Computed values

r²SCAN run on Ba3YB9O18 (space group P63/m) finished: conventional cell volume = 760.1 Å³, number of formula units Z = 2, volume per atom = 12.26 Å³
r²SCAN+D4 run on ErAu2 intermetallic (space group I4/mmm) finished: unit cell volume (Z = 2) = 120.1 Å³
rev-vdW-DF2 run on SnLiOBr (space group P2_1/m) finished: conventional cell volume = 167.7 Å³, number of atoms in the cell = 8
r²SCAN+rVV10 run on Rb2HgNbBr6 (space group R-3m) finished: cell volume V (hexagonal axes) = 2500 Å³, number of atoms in the cell = 60
GGA-PBEsol run on AsOF (space group P4_12_12) finished: unit-cell volume (Z = 4) = 172.5 Å³
rev-vdW-DF2 run on CuSb4I11Br8Cl24 (space group P-1) finished: conventional cell volume = 1595 Å³, number of atoms in the cell = 48
r²SCAN run on Sr2Cu3O5 (strontium copper oxide) (space group Cmmm) finished: unit cell volume = 262.8 Å³, number of atoms in the cell = 20
GGA-PBEsol run on In2CdSiO6 (space group P-6m2) finished: unit-cell volume = 127.3 Å³, number of atoms in the cell = 10, volume per atom = 12.73 Å³
GGA-PBEsol run on Hg4Ag intermetallic (space group I4/m) finished: unit cell volume (10 atoms) = 212.3 Å³
GGA-PBEsol run on LaYSc2O6 (lanthanum yttrium scandium oxide) (space group P3m1) finished: unit cell volume = 127.5 Å³, number of formula units Z = 1
GGA-PBE run on In2PAs (space group P-4m2) finished: cell volume = 226.6 Å³, number of formula units Z = 2
r²SCAN run on Ca4YScN4 (calcium yttrium scandium nitride) (space group P3m1) finished: cell volume V = 189.1 Å³, number of formula units Z = 1
rSCAN run on HfNiPb (space group F-43m) finished: volume of the conventional unit cell (12 atoms) = 233.2 Å³
r²SCAN run on Ti2Ga intermetallic (space group P6_3/mmc) finished: conventional cell volume (Z = 2) = 96.66 Å³, volume per atom = 16.11 Å³
PET-OMat-S (machine-learned potential) run on Al4PNSb2 (space group P-4m2) finished: unit cell volume (Z = 1) = 170.9 Å³
r²SCAN run on CaPr2Pt2 intermetallic (space group R-3) finished: unit-cell volume (hexagonal axes, 45 atoms) = 1185 Å³